r2SCAN shifted to the HSE06 gap gives Nb₂Sr₄O₉ in #1 a refractive index in the long-wavelength limit of 1.90, an ion-clamped dielectric constant of 3.60, a real refractive index (589 nm) of 1.93, a long-wavelength refractive-index anisotropy of 0.041, a birefringence at 589 nm of 0.046 and an Abbe number of 34.
r2SCAN shifted to the HSE06 gap gives Gd₂Ge₂O₇ in #1 a refractive index in the long-wavelength limit of 1.88, an ion-clamped dielectric constant of 3.53, a real refractive index (589 nm) of 1.90, a long-wavelength refractive-index anisotropy of 0.033, a birefringence at 589 nm of 0.034 and an Abbe number of 48. Experimentally, Gd2Ge2O7 (phase not stated) has a refractive index of 1.922.